Simulation summary

crystal & space group & method & result \\
\hline
AcRuTlH$_{6}$ & P3m1 & r²SCAN & electron effective mass in the ab plane 0.96 m0; c-axis electron effective mass 1.2 m0 \\
ordered Cs$_{0.5}$Rb$_{0.5}$PbSb & P3m1 & r2SCAN+rVV10 & electron effective mass in the ab plane 0.28 m0; c-axis electron effective mass 1.8 m0 \\
SrFePuN$_{3}$ & P2$_{1}$/m & r²SCAN & electron effective mass along b 3.0 m0; c-axis electron effective mass 19 m0 \\
Na$_{2}$CdUCl$_{8}$ & P2/m & r2SCAN+U & effective mass of electrons at an angle of 2° to [101] 14 m0; electron effective mass along b 21 m0 \\
LiCuPdCl6 & P42nm & r²SCAN & electron effective mass in the ab plane 0.52 m0; c-axis electron effective mass 33 m0 \\
MnSb2S4 & C2/m & r2SCAN+rVV10 & electron effective mass along b 0.23 m0; effective mass of electrons at an angle of 20° to the crystallographic c axis 0.48 m0; electron effective mass along [101] 0.90 m0 \\
TiP$_{2}$O$_{6}$F$_{2}$ & P$\bar{3}$ & r2SCAN+rVV10 & electron effective mass in the ab plane 2.8 m0 \\
Ba$_{2}$NpSnS$_{6}$ & P2$_{1}$/c & r2SCAN+rVV10 & effective mass of electrons at an angle of 15° to the crystallographic c axis 1.9 m0; m$_{e}$* (15° from a*) 6.4 m0; electron effective mass along b 8.1 m0 \\
AmSb$_{3}$O$_{9}$ & Cmcm & r²SCAN & c-axis electron effective mass 2.2 m0; effective electron mass in the a direction 7.2 m0; electron effective mass along b 7.5 m0 \\
LaAsS$_{3}$ & Pna2$_{1}$ & r²SCAN & effective electron mass in the a direction 1.8 m0; electron effective mass along b 1.9 m0; c-axis electron effective mass 2.1 m0 \\
KMoO(P$_{2}$O$_{7}$) & P2$_{1}$/c & r2SCAN+U & c-axis electron effective mass 35 m0; electron effective mass along b 44 m0 \\
Zr$_{2}$ON$_{2}$ & P1 & r²SCAN & effective mass of electrons at an angle of 7° to [110] 0.63 m0; effective mass of electrons at an angle of 10° to [101] 0.72 m0; effective mass of electrons at an angle of 11° to [011] 0.84 m0 \\
Fr$_{2}$AsCl$_{5}$ & I4mm & r2SCAN+rVV10 & electron effective mass in the ab plane 1.9 m0; c-axis electron effective mass 1.9 m0 \\
LiTlSr$_{2}$Br$_{6}$ & R3 & r2SCAN+rVV10 & electron effective mass in the ab plane 0.77 m0; c-axis electron effective mass 1.8 m0 \\
Eu$_{6}$Mg$_{7}$H$_{26}$ & C2/m & r²SCAN & electron effective mass m$_{e}$* at 10° from a 0.76 m0; electron effective mass along b 0.81 m0; electron effective mass at 10° from c* 7.4 m0 \\
MgGa$_{2}$GeO$_{6}$ & C2/c & r²SCAN & electron effective mass at 7° from c* 0.34 m0; electron effective mass along b 0.35 m0; electron effective mass m$_{e}$* at 7° from a 0.38 m0 \\